Calculated properties

According to DFT-r2SCAN, Hf4PdCu [Cmmm] has an enthalpy of formation of -0.33 eV atom⁻¹.
According to DFT-r2SCAN, NbVPt2 [No. 123] has a CIE 1976 lightness of 83, a CIE a* of 0.00, a colour coordinate b* of 7 and a chroma (C*ab) of 7.